DFT results

At the PET-OMat-S+D3(BJ) (machine-learned potential) level, SnNiHf half-Heusler shows a conventional cell volume of 220.8 Å³, a number of atoms in the cell of 12 and a volume per atom of 18.40 Å³.